formula  symmetry  method  result
Sc4MgIr2Cu  No. 166  r2SCAN  interband imaginary permittivity ε″ at 3 eV 11; interband imaginary permittivity ε″ at 5 eV 9.7
MgIr2Ge  No. 225  r2SCAN  interband imaginary permittivity ε″ at 0.5 eV 51; interband imaginary permittivity ε″ at 0.75 eV 53; interband imaginary permittivity ε″ at 1 eV 37; interband imaginary permittivity ε″ at 1.25 eV 32; interband imaginary permittivity ε″ at 1.5 eV 26; interband imaginary permittivity ε″ at 2 eV 18
Y3Zn3Al  No. 12  r2SCAN  interband imaginary permittivity ε″ at 0.5 eV 94; interband imaginary permittivity ε″ at 0.75 eV 55; interband imaginary permittivity ε″ at 1 eV 38; interband imaginary permittivity ε″ at 1.25 eV 26; interband imaginary permittivity ε″ at 1.5 eV 20; interband imaginary permittivity ε″ at 2 eV 12
MgAgAl3  No. 2  r2SCAN  interband imaginary permittivity ε″ at 0.5 eV 153; interband imaginary permittivity ε″ at 0.75 eV 98; interband imaginary permittivity ε″ at 1 eV 68; interband imaginary permittivity ε″ at 1.25 eV 55; interband imaginary permittivity ε″ at 1.5 eV 43; interband imaginary permittivity ε″ at 2 eV 27
RhPtAl  I4mm  r2SCAN  interband imaginary permittivity ε″ at 3 eV 11; interband imaginary permittivity ε″ at 5 eV 6.6
Pu3Pd4  No. 148  r2SCAN  interband imaginary permittivity ε″ at 3 eV 13; interband imaginary permittivity ε″ at 5 eV 9.0
Ti4GaSnC2  No. 187  r2SCAN  interband imaginary permittivity ε″ at 3 eV 16; interband imaginary permittivity ε″ at 5 eV 12
Zr4Fe5Al  No. 123  r2SCAN  interband imaginary permittivity ε″ at 3 eV 18; interband imaginary permittivity ε″ at 5 eV 12
NbNi2S3  P21/m  r²SCAN+rVV10  interband imaginary permittivity ε″ at 0.5 eV 21; interband imaginary permittivity ε″ at 0.75 eV 10; interband imaginary permittivity ε″ at 1 eV 11; interband imaginary permittivity ε″ at 1.25 eV 8.0; interband imaginary permittivity ε″ at 1.5 eV 9.0; interband imaginary permittivity ε″ at 2 eV 12
Sc4AsTe4  No. 12  r²SCAN+rVV10  interband imaginary permittivity ε″ at 0.5 eV 1.3; interband imaginary permittivity ε″ at 0.75 eV 3.9; interband imaginary permittivity ε″ at 1 eV 2.5; interband imaginary permittivity ε″ at 1.25 eV 3.3; interband imaginary permittivity ε″ at 1.5 eV 6.3; interband imaginary permittivity ε″ at 2 eV 10
ZrV2B2  No. 139  r2SCAN  interband imaginary permittivity ε″ at 0.5 eV 49; interband imaginary permittivity ε″ at 0.75 eV 33; interband imaginary permittivity ε″ at 1 eV 26; interband imaginary permittivity ε″ at 1.25 eV 27; interband imaginary permittivity ε″ at 1.5 eV 20; interband imaginary permittivity ε″ at 2 eV 21
Sr2Pd2Sn  No. 43  r2SCAN  interband imaginary permittivity ε″ at 0.5 eV 39; interband imaginary permittivity ε″ at 0.75 eV 37; interband imaginary permittivity ε″ at 1 eV 48; interband imaginary permittivity ε″ at 1.25 eV 34; interband imaginary permittivity ε″ at 1.5 eV 27; interband imaginary permittivity ε″ at 2 eV 14